Computed values

GGA-PBEsol gives rhombohedral Zn2Cd2S3Te (R3m) ((0001)-plane biaxial strain: -2%) a strain energy of 6.124 meV per atom and an avg. in-plane stress (+ = tension) of -2.116 GPa.